crystal  space group  functional  atomic volume [Å³ per atom]
HgTl2S  R3m  r2SCAN+rVV10  29.6